First-principles data

With r2SCAN+U, we obtain for CuNiO2 (space group C2/m) a heat capacity at 50 K and constant volume of 9.2 J/(mol K), a heat capacity at 100 K and constant volume of 31.6 J/(mol K), a heat capacity at 200 K and constant volume of 64.4 J/(mol K), a heat capacity at 298 K and constant volume of 80.0 J/(mol K), a heat capacity at 600 K and constant volume of 94.0 J/(mol K) and a heat capacity at 1000 K and constant volume of 97.6 J/(mol K).
With r²SCAN, we obtain for cubic Sr6BiO8 (space group Fm-3m, no. 225) a convex hull distance ΔE_hull of 34 meV atom⁻¹, an atomization energy per atom of 5.01 eV atom⁻¹, a Fermi-level density of states of 0.20 per eV per atom, a bare linear specific-heat coefficient γ_b of 6.9 mJ/(mol K²), a mass density of 5.33 g/cm3 and a DFT+SOC formation energy of -2.594 eV atom⁻¹.
With r²SCAN, we obtain for monoclinic Ag4OF3 (space group C2/m, no. 12) a convex hull distance ΔE_hull of 73 meV atom⁻¹, an atomization energy per atom of 2.96 eV atom⁻¹, a Fermi-level density of states of 0.33 per eV per atom, a bare linear specific-heat coefficient γ_b of 6.32 mJ/(mol K²) and a mass density of 7.50 g/cm3.
With r²SCAN, we obtain for orthorhombic KPrF4 (space group Pnma, no. 62) a heat capacity at 50 K and constant volume of 25.8 J/(mol K), a heat capacity at 100 K and constant volume of 71.4 J/(mol K), a heat capacity at 200 K and constant volume of 118.2 J/(mol K), a heat capacity at 298 K and constant volume of 133.8 J/(mol K), a heat capacity at 600 K and constant volume of 145.2 J/(mol K) and a heat capacity at 1000 K and constant volume of 148.2 J/(mol K).
With r²SCAN, we obtain for monoclinic VAl13 (space group C2/m, no. 12) a convex hull distance ΔE_hull of 68 meV atom⁻¹, an atomization energy per atom of 3.70 eV atom⁻¹, a Fermi-level density of states of 0.38 per eV per atom, a bare linear specific-heat coefficient γ_b of 12.6 mJ/(mol K²) and a mass density of 2.98 g/cm3.
With PBEsol+DMFT, we obtain for tetragonal Ti2TaFe (space group P4/mmm, no. 123) a coefficient of the T-linear term in the electronic heat capacity of 8.376 mJ/(mol K²).
With PBEsol+DMFT, we obtain for orthorhombic TiAuInGa (space group Pmmm, no. 47) a coefficient of the T-linear term in the electronic heat capacity of 5.708 mJ/(mol K²).
With r²SCAN, we obtain for tetragonal Mg4WRh5 (space group P4/mmm, no. 123) a convex hull distance ΔE_hull of 102 meV atom⁻¹, an atomization energy per atom of 4.59 eV atom⁻¹, a Fermi-level density of states of 0.52 per eV per atom, a bare linear specific-heat coefficient γ_b of 12.2 mJ/(mol K²), a mass density of 9.00 g/cm3 and a DFT+SOC formation energy of -0.388 eV atom⁻¹.
With r²SCAN, we obtain for Pt15Zn4Sb (space group P4/mmm) a convex hull distance ΔE_hull of 13 meV atom⁻¹, an atomization energy per atom of 5.02 eV atom⁻¹, a Fermi-level density of states of 0.77 per eV per atom, a bare linear specific-heat coefficient γ_b of 36.2 mJ/(mol K²), a mass density of 18.16 g/cm3 and a DFT+SOC formation energy of -0.310 eV atom⁻¹.
Calculations on tetragonal Cu12Al3Ge (space group P4/mmm, no. 123) with r²SCAN yield a convex hull distance ΔE_hull of 20 meV atom⁻¹, an atomization energy per atom of 3.97 eV atom⁻¹, a Fermi-level density of states of 0.28 per eV per atom, a bare linear specific-heat coefficient γ_b of 10.6 mJ/(mol K²) and a mass density of 7.83 g/cm3.
Calculations on monoclinic CoGeSTe (space group Cm, no. 8) with PBEsol+DMFT yield a coefficient of the T-linear term in the electronic heat capacity of 6.644 mJ/(mol K²).
With PBEsol+DMFT, we obtain for orthorhombic Hf2NbAl (space group Cmcm, no. 63) (-3% [001] uniaxial strain) a coefficient of the T-linear term in the electronic heat capacity of 6.268 mJ/(mol K²).
With r²SCAN, we obtain for rhombohedral Ca2MnRh3 (space group R-3m, no. 166) a convex hull distance ΔE_hull of 0.0 meV atom⁻¹, an atomization energy per atom of 4.40 eV atom⁻¹, a Fermi-level density of states of 0.46 per eV per atom, a bare linear specific-heat coefficient γ_b of 6.42 mJ/(mol K²) and a mass density of 6.87 g/cm3.
With r2SCAN+rVV10, we obtain for tetragonal Zn2AuGaTe4 (space group I-42m, no. 121) a vibrational entropy at 50 K of 68.0 J/(mol K), a vibrational entropy at 100 K of 152.8 J/(mol K), a vibrational entropy at 200 K of 271.2 J/(mol K), a vibrational entropy at 298 K of 346.4 J/(mol K), a vibrational entropy at 600 K of 483.2 J/(mol K) and a vibrational entropy at 1000 K of 584.8 J/(mol K).
With r²SCAN, we obtain for monoclinic Sr4Pd2Ag (space group Cm, no. 8) a convex hull distance ΔE_hull of 29 meV atom⁻¹, an atomization energy per atom of 3.05 eV atom⁻¹, a Fermi-level density of states of 0.38 per eV per atom, a bare linear specific-heat coefficient γ_b of 6.37 mJ/(mol K²) and a mass density of 4.88 g/cm3.
Calculations on hexagonal RhPdAs (space group P-62m, no. 189) with r²SCAN yield a convex hull distance ΔE_hull of 9 meV atom⁻¹, an atomization energy per atom of 4.62 eV atom⁻¹, a Fermi-level density of states of 0.24 per eV per atom, a bare linear specific-heat coefficient γ_b of 1.71 mJ/(mol K²) and a mass density of 10.59 g/cm3.
With r²SCAN, we obtain for ScZrMnNi3 (space group R3m) a convex hull distance ΔE_hull of 17 meV atom⁻¹, an atomization energy per atom of 4.88 eV atom⁻¹, a Fermi-level density of states of 0.77 per eV per atom, a bare linear specific-heat coefficient γ_b of 10.80 mJ/(mol K²) and a mass density of 7.13 g/cm3.
With r²SCAN, we obtain for monoclinic LiEuBO3 (space group C2/m, no. 12) a convex hull distance ΔE_hull of 39 meV atom⁻¹, an atomization energy per atom of 5.85 eV atom⁻¹, a Fermi-level density of states of 0.03 per eV per atom, a bare linear specific-heat coefficient γ_b of 0.42 mJ/(mol K²) and a mass density of 5.54 g/cm3.
Calculations on tetragonal YAg6Si2 (space group P4/mmm, no. 123) with r²SCAN yield a convex hull distance ΔE_hull of 30 meV atom⁻¹, an atomization energy per atom of 3.61 eV atom⁻¹, a Fermi-level density of states of 0.30 per eV per atom, a bare linear specific-heat coefficient γ_b of 6.30 mJ/(mol K²) and a mass density of 8.16 g/cm3.
With r²SCAN, we obtain for tetragonal Au2ZrGe (space group P4/mmm, no. 123) a convex hull distance ΔE_hull of 100 meV atom⁻¹, an atomization energy per atom of 4.53 eV atom⁻¹, a Fermi-level density of states of 0.30 per eV per atom, a bare linear specific-heat coefficient γ_b of 2.80 mJ/(mol K²), a mass density of 12.62 g/cm3 and a DFT+SOC formation energy of -0.435 eV atom⁻¹.
Calculations on orthorhombic Ba3Mg3In8 (space group Immm, no. 71) with r²SCAN yield a convex hull distance ΔE_hull of 30 meV atom⁻¹, an atomization energy per atom of 2.65 eV atom⁻¹, a Fermi-level density of states of 0.30 per eV per atom, a bare linear specific-heat coefficient γ_b of 9.8 mJ/(mol K²) and a mass density of 5.69 g/cm3.
With r²SCAN, we obtain for monoclinic Sr3Mg2Cu4 (space group C2/m, no. 12) a convex hull distance ΔE_hull of 64 meV atom⁻¹, an atomization energy per atom of 2.74 eV atom⁻¹, a Fermi-level density of states of 0.50 per eV per atom, a bare linear specific-heat coefficient γ_b of 10.53 mJ/(mol K²) and a mass density of 4.21 g/cm3.
With PBEsol+DMFT, we obtain for Ba2Nb5O9 (space group P4/mmm) (+1.5% biaxial strain in the (100) plane) a coefficient of the T-linear term in the electronic heat capacity of 9.18 mJ/(mol K²).
Calculations on trigonal Rb2Ba2Mg7Ga4F24 (space group P-3m1, no. 164) with r2SCAN+rVV10, quasi-harmonic to first order, at constant pressure, with the electrons' part, if any yield a C_P (r²SCAN, T = 300 K) of 858 J/(mol K).
Calculations on amorphous gallium-arsenic-selenium (17 at.% Ga, 48 at.% As and 35 at.% Se) with r2SCAN+rVV10 (remark: a learned potential made the glass; the alloy has partly unmixed) yield a vibrational entropy S_vib at 300 K of 4.63 k_B per atom and a zero-point energy of 28.2 meV atom⁻¹.
Calculations on orthorhombic Al4PAs2Sb (space group Pmm2, no. 25) with r²SCAN yield a lowest optical-branch frequency at the BZ center (negative for an imaginary mode) of 76.12 cm^-1, an α_V/3 (300 K) of 4.251 10⁻⁶/K, a mode-averaged Grüneisen parameter at T = 300 K of 0.610, an isobaric heat capacity C_p at T = 300 K of 175.04 J/(mol K) and an entropy at 298.15 K of 211.12 J/(mol K).
Calculations on tetragonal BaCu2P2 (space group I4/mmm, no. 139) with r²SCAN yield a convex hull distance ΔE_hull of 23 meV atom⁻¹, an atomization energy per atom of 3.96 eV atom⁻¹, a Fermi-level density of states of 0.50 per eV per atom, a bare linear specific-heat coefficient γ_b of 5.90 mJ/(mol K²) and a mass density of 5.63 g/cm3.
Calculations on monoclinic AuTe2Se (space group C2/m, no. 12) with r2SCAN+rVV10 yield a convex hull distance ΔE_hull of 96 meV atom⁻¹, an atomization energy per atom of 2.88 eV atom⁻¹, a Fermi-level density of states of 0.50 per eV per atom, a bare linear specific-heat coefficient γ_b of 4.68 mJ/(mol K²), a mass density of 8.74 g/cm3 and a DFT+SOC formation energy of -0.005 eV atom⁻¹.
With r²SCAN, we obtain for cubic Ba3BiO (space group Pm-3m, no. 221) a lowest optical-branch frequency at the BZ center (negative for an imaginary mode) of 64.13 cm^-1, an α_V/3 (300 K) of 16.94 10⁻⁶/K, a mode-averaged Grüneisen parameter at T = 300 K of 1.637, an isobaric heat capacity C_p at T = 300 K of 126.05 J/(mol K) and an entropy at 298.15 K of 239.20 J/(mol K).
Calculations on Ca3PtAg2 (space group Cmmm) with r²SCAN yield a convex hull distance ΔE_hull of 30 meV atom⁻¹, an atomization energy per atom of 3.47 eV atom⁻¹, a Fermi-level density of states of 0.59 per eV per atom, a bare linear specific-heat coefficient γ_b of 8.34 mJ/(mol K²), a mass density of 6.26 g/cm3 and a DFT+SOC formation energy of -0.502 eV atom⁻¹.
Calculations on amorphous Hf31Zr24Mg23Al22 oxide with r2SCAN+rVV10 (remark: a learned potential made the glass) yield a vibrational entropy S_vib at 300 K of 2.15 k_B per atom and a zero-point energy of 73.1 meV atom⁻¹.
Calculations on monoclinic SrC2 (space group P2/c, no. 13) with r2SCAN, harmonic yield a ratio of the frequencies just above and just below the lowest phonon gap in r2SCAN (1 for a gapless spectrum) of 1.44, a zero-point energy (r2SCAN) of 86.0 meV atom⁻¹ and a vibrational entropy S_vib at 298 K (r2SCAN) of 68.7 J/(mol K).